Computed values

## monoclinic La2TaVN5 [P21]
DFT (r2SCAN) results
spin polarization at the Fermi level: 5 %